IrRh (Pmmm) | DFT (PBE) | unit cell volume (6 atoms) 85.66 Å³ | volume per atom 14.28 Å³
HgAu2SiTe4 (I-42m, #121) | HSE06 hybrid DFT | unit-cell volume 493.8 Å³ | number of atoms in the cell 16 | volume per atom 30.86 Å³
CaVZnF6 (P312) | DFT (PBEsol) | cell volume (Z = 1) 118.1 Å³ | volume per atom 13.12 Å³
ordered Hg0.5Cd0.5Se (P3m1, #156) | MACE-MPA-0 (machine-learned potential) | volume of the unit cell 122.8 Å³ | number of atoms in the cell 4